DFT results

Crystal  Symmetry  Case  Theory  Result
FeMnSi2  P21, no. 4  -  r2SCAN meta-GGA  net moment 0.8 μB/atom
Hg3ZnSe4  R3m  -  r2SCAN+D3(BJ)-ATM  energy of formation -0.4 eV/atom
cubic Laves phase HfW2  -  lattice parameters set to TaW2 values  r2SCAN-L  density of states within about 0.2 eV of the Fermi level 0.393 states/eV per atom
AsSeSn  Pnna, no. 52  -  rev-vdW-DF2  volume 29 Å³/atom
Ag4MgZn3  Pmm2, no. 25  -  r2SCAN meta-GGA  mean Bader charge (Mg) 1.51 e; mean Bader charge (Ag) -0.45 e; mean Bader charge (Zn) 0.09 e
Ca3Cl2Cu2O4  I4/mmm, no. 139  -  r2SCAN and HSE06  highest polar longitudinal frequency 690 cm-1
Cl7Cs2KSr2  I4/mmm, no. 139  -  r2SCAN+rVV10  hole mass (in the ab plane) 5.3 m_e; hole mass (along c) 13 m_e
Bi2Sr2Te5  P-3m1, no. 164  T/K = 300  r2SCAN+rVV10  median speed (heat carriers along the best direction) 1.0 km/s; median lifetime (heat carriers along the best direction) 13 ps